Computed values

Crystal, Space group, Method, Atomic volume [Å³/atom]
Sr3Mn2O5(OH)2, C2, r²SCAN+rVV10, 11.6